Calculated properties

compound & space group & theory & n(Cu 3d) per atom summed over filled states & centre of gravity of the occupied Cu 3d states with respect to the Fermi energy [eV] & n(Sc 3d) per atom summed over filled states & centre of gravity of the occupied Sc 3d states with respect to the Fermi energy [eV] & n(Ge 4s) per atom summed over filled states & centre of gravity of the occupied Ge 4s states with respect to the Fermi energy [eV] \\
\hline
CuScGeTe3 & Cmcm & r²SCAN+rVV10 & 9.7 & -3.36 & 1.8 & -2.65 & 1.9 & -7.73 \\